[r2SCAN] Mn2CoB2 in Cmmm: shortest B–B distance = 1.76 Å, nearest-neighbour Co–B distance = 2.16 Å, nearest-neighbour Mn–B distance = 2.20 Å
[r2SCAN] Li3Au5 in Cmmm: plasma frequency = 6.06 eV, root-mean-square Fermi velocity = 9.85 ×10⁵ m/s, figure of merit ρ_0λ = 14.0 ×10⁻¹⁶ Ω m², smallest intraband plasma frequency = 5.53 eV, maximum Drude plasma frequency = 6.32 eV, best-axis ρλ = 13.2 ×10⁻¹⁶ Ω m²